First-principles data

* Ag1 Al1 S4 Si1 (I-4): r²SCAN S_vib(50 K) 25.2 J/(mol K), S_vib(100 K) 65.8 J/(mol K), S_vib(200 K) 137.9 J/(mol K), S_vib(298 K) 193.2 J/(mol K), S_vib(600 K) 304.5 J/(mol K), S_vib(1000 K) 391.3 J/(mol K)
* K2 O2 (Cmce): r²SCAN S_vib(50 K) 9.6 J/(mol K), S_vib(100 K) 35.6 J/(mol K), S_vib(200 K) 82.8 J/(mol K), S_vib(298 K) 116.4 J/(mol K), S_vib(600 K) 180.8 J/(mol K), S_vib(1000 K) 230.8 J/(mol K)